Simulation summary

r²SCAN+rVV10 run on MgPaBr6 (C2/m) finished: electron effective mass m* (in-plane) = 6.2 m0, electron DOS effective mass = 11 m0, 300 K effective density of conduction-band states NC = 9.1e+20 cm⁻³, spacing of the two lowest conduction bands in the spin channel of the CBM = 0.02 eV, separation between the spin-up and spin-down conduction band minima = 0.47 eV, hole density-of-states effective mass = 22 m0